| Crystal | Symmetry | Case | Functional | Result |
|---|---|---|---|---|
| YSc3Se6 | P21/m | Zr on Sc's site, site 2e at 0.71 0.25 0.98 | r2SCAN with HSE06 band edges | trap level E$_t$ − E$_v$ (0/+) 1.14 eV; trap depth E$_c$ − E$_t$ (0/+) 0.03 eV |
| CsSrF3 | Pm-3m | holes | HSE06 with spin–orbit coupling | thermopower at 300 K for a doping level of 1e+18 cm⁻³ 837 uV/K; thermopower at 300 K for a doping level of 1e+19 cm⁻³ 638 uV/K; thermopower at 300 K for a doping level of 1e+20 cm⁻³ 441 uV/K; thermopower at 300 K for a doping level of 1e+21 cm⁻³ 249 uV/K |
| tetragonal PdIr$_2$Nb$_3$ | P4/mmm | - | DFT (r2SCAN) | single-crystal elastic constant C11 425 GPa; single-crystal elastic constant C12 132 GPa; single-crystal elastic constant C13 166 GPa; single-crystal elastic constant C33 416 GPa; single-crystal elastic constant C44 123 GPa; single-crystal elastic constant C66 39.1 GPa |
| monoclinic PbSrSiS$_4$ | P2$_1$/m | - | r2SCAN+rVV10 | electron m* at 6° relative to the a axis 0.29 m_e; electron effective mass along b 0.64 m_e; m$_e$* at 6° from the ab-plane normal 1.1 m_e |
| orthorhombic VTl$_2$Cl$_3$F | Immm | - | r2SCAN+U+rVV10 shifted to the HSE06 gap | theoretical E$_{onset}$ − E$_g$ 1.08 eV; energy at which direct absorption first reaches 10 per micrometre 4.95 eV; α$_{direct}$ at λ = 589 nm 0.00 per μm; theoretical maximum power conversion efficiency of a 0.5 μm thick solar cell from direct absorption 3.7 % |
| tetragonal PtIrGe$_4$ | I4$_1$/amd | - | DFT (r2SCAN) | density of states at the Fermi level with spin-orbit coupling 0.21 per eV per atom |
| spinel Rh$_2$CoO$_4$ | - | - | r2SCAN+U | average on-site IFC (Co) 166 N/m; average on-site IFC (Rh) 510 N/m; average on-site IFC (O) 240 N/m |
| hexagonal Al$_2$Ni$_3$Ba | P6/mmm | - | DFT (r2SCAN) | formation energy per atom -0.27 eV atom⁻¹ |